{"formula": "Br8CsMn2Pd", "sg": "#2", "xc": "r2SCAN+U+rVV10", "electric field gradient Vzz at Cs [×10²¹ V/m²]": 2.44, "asymmetry parameter η of the Cs EFG tensor": 0.71, "modulus of the cesium nuclear quadrupole coupling e²Qq/h [MHz]": 0.202, "highest NQR transition frequency for Cs [MHz]": 0.041, "electric field gradient Vzz at Mn [×10²¹ V/m²]": -2.30, "asymmetry parameter η of the Mn EFG tensor": 0.59}
{"formula": "Mn2In2O7", "sg": "Fd-3m", "xc": "r2SCAN+U", "electric field gradient Vzz at Mn [×10²¹ V/m²]": 2.62, "asymmetry parameter η of the Mn EFG tensor": 0.00, "modulus of the manganese nuclear quadrupole coupling e²Qq/h [MHz]": 20.9, "highest NQR transition frequency for Mn [MHz]": 6.27, "electric field gradient Vzz at In [×10²¹ V/m²]": -11.5, "asymmetry parameter η of the In EFG tensor": 0.00}
{"formula": "Cl8Rb2Sn3", "sg": "#12", "xc": "r2SCAN+rVV10", "electric field gradient Vzz at Rb [×10²¹ V/m²]": 2.32, "asymmetry parameter η of the Rb EFG tensor": 0.43, "modulus of the rubidium nuclear quadrupole coupling e²Qq/h [MHz]": 7.48, "highest NQR transition frequency for Rb [MHz]": 3.86}
{"formula": "Al7Co2Fe2", "sg": "#12", "xc": "r²SCAN", "electric field gradient Vzz at Fe [×10²¹ V/m²]": -5.02, "asymmetry parameter η of the Fe EFG tensor": 0.52, "electric field gradient Vzz at Co [×10²¹ V/m²]": 1.52, "asymmetry parameter η of the Co EFG tensor": 0.70, "modulus of the cobalt nuclear quadrupole coupling e²Qq/h [MHz]": 15.5, "highest NQR transition frequency for Co [MHz]": 3.14}
{"formula": "CuInSSe", "sg": "#9", "xc": "r²SCAN", "electric field gradient Vzz at Cu [×10²¹ V/m²]": 1.78, "asymmetry parameter η of the Cu EFG tensor": 0.98, "modulus of the copper nuclear quadrupole coupling e²Qq/h [MHz]": 9.45, "highest NQR transition frequency for Cu [MHz]": 5.43, "electric field gradient Vzz at In [×10²¹ V/m²]": 0.62, "asymmetry parameter η of the In EFG tensor": 0.37}
{"formula": "Ga3Hf2N3Ti4", "sg": "#15", "xc": "r²SCAN", "electric field gradient Vzz at Hf [×10²¹ V/m²]": 3.32, "asymmetry parameter η of the Hf EFG tensor": 0.09, "modulus of the hafnium nuclear quadrupole coupling e²Qq/h [MHz]": 270, "highest NQR transition frequency for Hf [MHz]": 57.9}
{"formula": "BPtRh2Y", "sg": "#123", "xc": "r²SCAN", "electric field gradient Vzz at Y [×10²¹ V/m²]": 0.71, "asymmetry parameter η of the Y EFG tensor": 0.00, "electric field gradient Vzz at Rh [×10²¹ V/m²]": 3.29, "asymmetry parameter η of the Rh EFG tensor": 0.26, "electric field gradient Vzz at B [×10²¹ V/m²]": 0.00}
{"formula": "In2MgSr3", "sg": "#65", "xc": "r²SCAN", "electric field gradient Vzz at Mg [×10²¹ V/m²]": -0.31, "asymmetry parameter η of the Mg EFG tensor": 0.22, "modulus of the magnesium nuclear quadrupole coupling e²Qq/h [MHz]": 1.50, "highest NQR transition frequency for Mg [MHz]": 0.447, "electric field gradient Vzz at In [×10²¹ V/m²]": 2.97, "asymmetry parameter η of the In EFG tensor": 0.46}
{"formula": "GeLa6S2Se3", "sg": "#12", "xc": "r2SCAN+rVV10", "electric field gradient Vzz at Ge [×10²¹ V/m²]": 0.64, "asymmetry parameter η of the Ge EFG tensor": 0.88, "modulus of the germanium nuclear quadrupole coupling e²Qq/h [MHz]": 3.05, "highest NQR transition frequency for Ge [MHz]": 0.474, "electric field gradient Vzz at S [×10²¹ V/m²]": -0.45, "asymmetry parameter η of the S EFG tensor": 0.37}
{"formula": "C4Hf6Zn", "sg": "#63", "xc": "r²SCAN", "electric field gradient Vzz at Zn [×10²¹ V/m²]": 1.96, "asymmetry parameter η of the Zn EFG tensor": 0.92, "modulus of the zinc nuclear quadrupole coupling e²Qq/h [MHz]": 5.78, "highest NQR transition frequency for Zn [MHz]": 1.55}
{"formula": "Hf5MnSn2", "sg": "I4/mcm", "xc": "r²SCAN", "electric field gradient Vzz at Mn [×10²¹ V/m²]": -0.43, "asymmetry parameter η of the Mn EFG tensor": 0.00, "modulus of the manganese nuclear quadrupole coupling e²Qq/h [MHz]": 3.41, "highest NQR transition frequency for Mn [MHz]": 1.02, "electric field gradient Vzz at Sn [×10²¹ V/m²]": 14.7, "asymmetry parameter η of the Sn EFG tensor": 0.82}
{"formula": "CLa2MgSb", "sg": "#123", "xc": "r²SCAN", "electric field gradient Vzz at La [×10²¹ V/m²]": -32.0, "asymmetry parameter η of the La EFG tensor": 0.04, "modulus of the lanthanum nuclear quadrupole coupling e²Qq/h [MHz]": 159, "highest NQR transition frequency for La [MHz]": 34.2, "electric field gradient Vzz at Mg [×10²¹ V/m²]": -4.92, "asymmetry parameter η of the Mg EFG tensor": 0.00}
{"formula": "Ca3Sn2Zn", "sg": "#62", "xc": "r²SCAN", "electric field gradient Vzz at Zn [×10²¹ V/m²]": 7.72, "asymmetry parameter η of the Zn EFG tensor": 0.01, "modulus of the zinc nuclear quadrupole coupling e²Qq/h [MHz]": 22.8, "highest NQR transition frequency for Zn [MHz]": 6.84}
{"formula": "MnPO3F·2H2O", "sg": "#2", "xc": "r2SCAN+U+rVV10", "electric field gradient Vzz at F [×10²¹ V/m²]": 16.5, "asymmetry parameter η of the F EFG tensor": 0.01}
{"formula": "Hf6NiTe2", "sg": "#189", "xc": "r²SCAN", "electric field gradient Vzz at Te [×10²¹ V/m²]": -6.86, "asymmetry parameter η of the Te EFG tensor": 0.00}
{"formula": "Au2SnY2", "sg": "#127", "xc": "r²SCAN", "electric field gradient Vzz at Y [×10²¹ V/m²]": -6.10, "asymmetry parameter η of the Y EFG tensor": 0.85, "electric field gradient Vzz at Sn [×10²¹ V/m²]": 3.53, "asymmetry parameter η of the Sn EFG tensor": 0.00}
{"formula": "B10Nd2Ni", "sg": "#55", "xc": "r²SCAN", "electric field gradient Vzz at Ni [×10²¹ V/m²]": -5.39, "asymmetry parameter η of the Ni EFG tensor": 0.86, "modulus of the nickel nuclear quadrupole coupling e²Qq/h [MHz]": 21.1, "highest NQR transition frequency for Ni [MHz]": 11.8}
{"formula": "Eu3F2K9O32Si12", "sg": "#2", "xc": "r²SCAN", "electric field gradient Vzz at F [×10²¹ V/m²]": 0.57, "asymmetry parameter η of the F EFG tensor": 0.87}
{"formula": "C8H18S2Te", "sg": "C2/c", "xc": "r2SCAN+rVV10", "electric field gradient Vzz at Te [×10²¹ V/m²]": -105, "asymmetry parameter η of the Te EFG tensor": 0.31, "electric field gradient Vzz at S [×10²¹ V/m²]": -21.2, "asymmetry parameter η of the S EFG tensor": 0.70, "modulus of the sulfur nuclear quadrupole coupling e²Qq/h [MHz]": 35.6, "highest NQR transition frequency for S [MHz]": 19.2}
{"formula": "C14H12CuN6NiO2", "sg": "#15", "xc": "r2SCAN+rVV10", "electric field gradient Vzz at Cu [×10²¹ V/m²]": -14.8, "asymmetry parameter η of the Cu EFG tensor": 0.28, "modulus of the copper nuclear quadrupole coupling e²Qq/h [MHz]": 78.9, "highest NQR transition frequency for Cu [MHz]": 40.0, "electric field gradient Vzz at Ni [×10²¹ V/m²]": -4.88, "asymmetry parameter η of the Ni EFG tensor": 0.00}
{"formula": "AgPuRbS2Se", "sg": "#11", "xc": "r2SCAN+rVV10", "electric field gradient Vzz at Rb [×10²¹ V/m²]": -1.52, "asymmetry parameter η of the Rb EFG tensor": 0.93, "modulus of the rubidium nuclear quadrupole coupling e²Qq/h [MHz]": 4.91, "highest NQR transition frequency for Rb [MHz]": 2.79, "electric field gradient Vzz at Ag [×10²¹ V/m²]": -0.67, "asymmetry parameter η of the Ag EFG tensor": 0.74}
{"formula": "I6In2NaPb", "sg": "#146", "xc": "r2SCAN+rVV10", "electric field gradient Vzz at Na [×10²¹ V/m²]": 0.02, "electric field gradient Vzz at Pb [×10²¹ V/m²]": 0.47, "asymmetry parameter η of the Pb EFG tensor": 0.00}
{"formula": "Tl2OsCl4F2", "sg": "C2/m", "xc": "r2SCAN+rVV10", "electric field gradient Vzz at F [×10²¹ V/m²]": 12.8, "asymmetry parameter η of the F EFG tensor": 0.10}
{"formula": "ordered Rb1.5Li0.5PaS3", "sg": "#12", "xc": "r2SCAN+rVV10", "electric field gradient Vzz at Li [×10²¹ V/m²]": 0.036, "asymmetry parameter η of the Li EFG tensor": 0.41, "modulus of the lithium nuclear quadrupole coupling e²Qq/h [MHz]": 0.035, "highest NQR transition frequency for Li [MHz]": 0.018}